compound; symmetry; system; theory; (100) out-of-plane strain [%]
O2 Si1; P2₁/c; ε_biax = +1.5% in the (100) plane; DFT (r2SCAN); -0.977